Calculated properties

Sr3RhAmO6 [R-3c] / r2SCAN / oxygen electric field gradient (V$_{zz}$) 8.69 ×10²¹ V/m² / electric field gradient asymmetry η at the oxygen nucleus 0.17 / magnitude of C$_Q$(O) 5.38 MHz / highest-frequency O NQR line 1.60 MHz